Simulation summary

HSE06 + SOC gives holes in La3AlO6 (Cmc21) an absolute Seebeck coefficient S(T = 900 K) at doping level N = 1e+18 cm⁻³ of 798 uV/K, an absolute Seebeck coefficient S(T = 900 K) at doping level N = 1e+19 cm⁻³ of 599 uV/K, an absolute Seebeck coefficient S(T = 900 K) at doping level N = 1e+20 cm⁻³ of 402 uV/K and an absolute Seebeck coefficient S(T = 900 K) at doping level N = 1e+21 cm⁻³ of 209 uV/K.

HSE06 + SOC predicts that electrons as charge carriers in magnesium fluorosulfate (P-3) has an absolute Seebeck coefficient S(T = 900 K) at doping level N = 1e+18 cm⁻³ of -567 uV/K, an absolute Seebeck coefficient S(T = 900 K) at doping level N = 1e+19 cm⁻³ of -370 uV/K and an absolute Seebeck coefficient S(T = 900 K) at doping level N = 1e+20 cm⁻³ of -183 uV/K.

r2SCAN + SOC predicts that p-type transport in Cs2KAl3F12 (R-3m) (remark: The holes are so heavy that they may hop rather than move in bands, which the calculation assumes) has an absolute Seebeck coefficient S(T = 900 K) at doping level N = 1e+18 cm⁻³ of 928 uV/K, an absolute Seebeck coefficient S(T = 900 K) at doping level N = 1e+19 cm⁻³ of 729 uV/K, an absolute Seebeck coefficient S(T = 900 K) at doping level N = 1e+20 cm⁻³ of 531 uV/K and an absolute Seebeck coefficient S(T = 900 K) at doping level N = 1e+21 cm⁻³ of 332 uV/K.

r2SCAN + SOC predicts that holes in Li5TaO5 (C2/c) has an absolute Seebeck coefficient S(T = 900 K) at doping level N = 1e+18 cm⁻³ of 859 uV/K, an absolute Seebeck coefficient S(T = 900 K) at doping level N = 1e+19 cm⁻³ of 661 uV/K, an absolute Seebeck coefficient S(T = 900 K) at doping level N = 1e+20 cm⁻³ of 462 uV/K and an absolute Seebeck coefficient S(T = 900 K) at doping level N = 1e+21 cm⁻³ of 264 uV/K.

HSE06 + SOC gives holes in Bi6GeSe10 (R-3m) an absolute Seebeck coefficient S(T = 900 K) at doping level N = 1e+20 cm⁻³ of 239 uV/K and an absolute Seebeck coefficient S(T = 900 K) at doping level N = 1e+21 cm⁻³ of 112 uV/K.

HSE06 + SOC gives electrons as charge carriers in Al3O3N (Pnma) an absolute Seebeck coefficient S(T = 900 K) at doping level N = 1e+18 cm⁻³ of -510 uV/K, an absolute Seebeck coefficient S(T = 900 K) at doping level N = 1e+19 cm⁻³ of -314 uV/K and an absolute Seebeck coefficient S(T = 900 K) at doping level N = 1e+20 cm⁻³ of -136 uV/K.

HSE06 + SOC gives electrons in Ba5OSe4 (I4) an absolute Seebeck coefficient S(T = 900 K) at doping level N = 1e+18 cm⁻³ of -658 uV/K, an absolute Seebeck coefficient S(T = 900 K) at doping level N = 1e+19 cm⁻³ of -460 uV/K, an absolute Seebeck coefficient S(T = 900 K) at doping level N = 1e+20 cm⁻³ of -266 uV/K and an absolute Seebeck coefficient S(T = 900 K) at doping level N = 1e+21 cm⁻³ of -99 uV/K.

HSE06 + SOC predicts that electrons as charge carriers in Zr2RuPtSb2 (I-42d) has an absolute Seebeck coefficient S(T = 900 K) at doping level N = 1e+18 cm⁻³ of -717 uV/K, an absolute Seebeck coefficient S(T = 900 K) at doping level N = 1e+19 cm⁻³ of -519 uV/K, an absolute Seebeck coefficient S(T = 900 K) at doping level N = 1e+20 cm⁻³ of -324 uV/K and an absolute Seebeck coefficient S(T = 900 K) at doping level N = 1e+21 cm⁻³ of -153 uV/K.

r2SCAN + SOC predicts that electrons as charge carriers in Cu2InAlTe4 (I-42m) (remark: The undoped crystal's own electrons and holes change the coefficient by 10 μV/K or more up to 10¹⁸ per cm³ at 600 K and up to 10¹⁹ at 900 K, and the second set's often at heavier doping and lower temperature too. Those values hang on the gap, and on giving electrons and holes the same relaxation time. r2SCAN usually makes a gap too narrow. HSE06 gives these bands a gap of 1.00 eV) has an absolute Seebeck coefficient S(T = 900 K) at doping level N = 1e+18 cm⁻³ of -212 uV/K, an absolute Seebeck coefficient S(T = 900 K) at doping level N = 1e+19 cm⁻³ of -317 uV/K, an absolute Seebeck coefficient S(T = 900 K) at doping level N = 1e+20 cm⁻³ of -171 uV/K and an absolute Seebeck coefficient S(T = 900 K) at doping level N = 1e+21 cm⁻³ of -74 uV/K.

HSE gives electrons as charge carriers in YAG (yttrium aluminium garnet) (Ia-3d) an absolute Seebeck coefficient S(T = 900 K) at doping level N = 1e+18 cm⁻³ of -641 uV/K, an absolute Seebeck coefficient S(T = 900 K) at doping level N = 1e+19 cm⁻³ of -443 uV/K, an absolute Seebeck coefficient S(T = 900 K) at doping level N = 1e+20 cm⁻³ of -249 uV/K and an absolute Seebeck coefficient S(T = 900 K) at doping level N = 1e+21 cm⁻³ of -69 uV/K.

HSE06 + SOC predicts that electrons as charge carriers in ThCr2Si2-type BaZn2As2 has an absolute Seebeck coefficient S(T = 900 K) at doping level N = 1e+18 cm⁻³ of -81 uV/K, an absolute Seebeck coefficient S(T = 900 K) at doping level N = 1e+19 cm⁻³ of -200 uV/K and an absolute Seebeck coefficient S(T = 900 K) at doping level N = 1e+20 cm⁻³ of -131 uV/K.

r2SCAN + SOC gives holes in MgBe2S3 (Cc) an absolute Seebeck coefficient S(T = 900 K) at doping level N = 1e+18 cm⁻³ of 761 uV/K, an absolute Seebeck coefficient S(T = 900 K) at doping level N = 1e+19 cm⁻³ of 563 uV/K, an absolute Seebeck coefficient S(T = 900 K) at doping level N = 1e+20 cm⁻³ of 367 uV/K and an absolute Seebeck coefficient S(T = 900 K) at doping level N = 1e+21 cm⁻³ of 182 uV/K.